cubic P6Pd20Y3 (No. 225) was studied in r²SCAN, where its plasma frequency equals 2.81 eV, its rms Fermi velocity equals 3.31 ×10⁵ m/s and its resistivity times mean free path equals 22.0 ×10⁻¹⁶ Ω m².

YSc2ZrS4 (P2/m) was studied in r²SCAN, where its plasma frequency equals 5.73 eV, its rms Fermi velocity equals 6.68 ×10⁵ m/s, its resistivity times mean free path equals 10.5 ×10⁻¹⁶ Ω m², its lowest plasma frequency equals 5.31 eV, its highest plasma frequency equals 6.18 eV and its resistivity times mean free path along best axis equals 9.29 ×10⁻¹⁶ Ω m².

Within r²SCAN, rhombohedral AcH2Pt (No. 166) is found to have a plasma frequency of 4.32 eV, a rms Fermi velocity of 6.08 ×10⁵ m/s, a resistivity times mean free path of 18.3 ×10⁻¹⁶ Ω m², a lowest plasma frequency of 4.22 eV, a highest plasma frequency of 4.36 eV and a resistivity times mean free path along best axis of 18.3 ×10⁻¹⁶ Ω m².

Within r²SCAN, hexagonal AgC3Ti4 (No. 194) is found to have a plasma frequency of 2.90 eV, a rms Fermi velocity of 3.00 ×10⁵ m/s, a resistivity times mean free path of 19.2 ×10⁻¹⁶ Ω m², a lowest plasma frequency of 2.79 eV, a highest plasma frequency of 3.11 eV and a resistivity times mean free path along best axis of 17.2 ×10⁻¹⁶ Ω m².

tetragonal AlNi3Zn2 (No. 123) was studied in r²SCAN, where its plasma frequency equals 5.73 eV, its rms Fermi velocity equals 5.71 ×10⁵ m/s, its resistivity times mean free path equals 9.86 ×10⁻¹⁶ Ω m², its lowest plasma frequency equals 4.85 eV, its highest plasma frequency equals 7.16 eV and its resistivity times mean free path along best axis equals 7.93 ×10⁻¹⁶ Ω m².

rhombohedral O12SbSc6 (No. 148) was studied in r²SCAN, where its plasma frequency equals 0.87 eV, its rms Fermi velocity equals 0.88 ×10⁵ m/s, its resistivity times mean free path equals 62.5 ×10⁻¹⁶ Ω m², its lowest plasma frequency equals 0.61 eV, its highest plasma frequency equals 0.98 eV and its resistivity times mean free path along best axis equals 49.9 ×10⁻¹⁶ Ω m².

Within r²SCAN, orthorhombic In5LiY6 (No. 65) is found to have a plasma frequency of 2.16 eV, a rms Fermi velocity of 3.06 ×10⁵ m/s, a resistivity times mean free path of 35.3 ×10⁻¹⁶ Ω m², a lowest plasma frequency of 1.96 eV, a highest plasma frequency of 2.40 eV and a resistivity times mean free path along best axis of 29.8 ×10⁻¹⁶ Ω m².

LaTc2Al2B (P4/mmm) was studied in r²SCAN, where its plasma frequency equals 3.20 eV, its rms Fermi velocity equals 3.57 ×10⁵ m/s, its resistivity times mean free path equals 19.0 ×10⁻¹⁶ Ω m², its lowest plasma frequency equals 3.14 eV, its highest plasma frequency equals 3.23 eV and its resistivity times mean free path along best axis equals 17.1 ×10⁻¹⁶ Ω m².

Within r²SCAN, monoclinic Cu2In4Sc3 (No. 12) is found to have a plasma frequency of 4.21 eV, a rms Fermi velocity of 5.12 ×10⁵ m/s, a resistivity times mean free path of 15.2 ×10⁻¹⁶ Ω m², a lowest plasma frequency of 3.66 eV, a highest plasma frequency of 5.11 eV and a resistivity times mean free path along best axis of 11.7 ×10⁻¹⁶ Ω m².

Within r²SCAN, La2MoC2 (P42/mnm) is found to have a plasma frequency of 2.27 eV, a rms Fermi velocity of 2.76 ×10⁵ m/s, a resistivity times mean free path of 28.8 ×10⁻¹⁶ Ω m², a lowest plasma frequency of 0.95 eV, a highest plasma frequency of 2.69 eV and a resistivity times mean free path along best axis of 20.7 ×10⁻¹⁶ Ω m².

Within r²SCAN, orthorhombic As3Cr4P (No. 25) is found to have a plasma frequency of 2.19 eV, a rms Fermi velocity of 2.98 ×10⁵ m/s, a resistivity times mean free path of 37.8 ×10⁻¹⁶ Ω m², a lowest plasma frequency of 1.90 eV, a highest plasma frequency of 2.63 eV and a resistivity times mean free path along best axis of 26.7 ×10⁻¹⁶ Ω m².

Within r²SCAN, tetragonal Ga9Hf2Y (No. 123) is found to have a plasma frequency of 5.85 eV, a rms Fermi velocity of 8.55 ×10⁵ m/s, a resistivity times mean free path of 13.4 ×10⁻¹⁶ Ω m², a lowest plasma frequency of 5.85 eV, a highest plasma frequency of 5.86 eV and a resistivity times mean free path along best axis of 13.2 ×10⁻¹⁶ Ω m².